SrIr2O5 (#2); r²SCAN+rVV10; energy of formation: -1.46 eV/atom
V3Si(110) [Pm-3n] on K2S(111) [Fm-3m]; r²SCAN+rVV10 with HSE06 band edges (remark: this method failed a lab check: a barrier's change between two metals on one substrate); electron barrier: 0.38 eV; hole barrier: 2.97 eV
CuAl2AsSe2 (#119), absolute temperature 300 K; r2SCAN; cubic forces at classical thermal displacements percent of harmonic: 19; four phonon percent of heat carrying phonons scattering: 16; tunnelling percent of conductivity: 1
ZrSi2O6 (#15); r²SCANh; theoretical band gap: 5.63 eV
PdNiO2 (#166), under biaxial strain of -1% in the (0001) plane; r2SCAN; lowest optical phonon at the zone centre (negative if imaginary): 146.4 cm⁻¹
Th2TaVN6 (#14); r2SCAN; electrons per atom (filled shells, Th 6d): 1.5; band centre from the valence band top (filled shells, Th 6d): -3.60 eV; electrons per atom (filled shells, Th 5f): 0.7; band centre from the valence band top (filled shells, Th 5f): -2.24 eV; electrons per atom (filled shells, Ta 5d): 2.6; band centre from the valence band top (filled shells, Ta 5d): -4.05 eV
Sr4AsPClBr (#10); LDA (remark: doubtful); hole mass (harmonic mean over directions): 0.621 m_e
Zr6PtGa (#200); r2SCAN; states at the Fermi level: 1.13 per eV per atom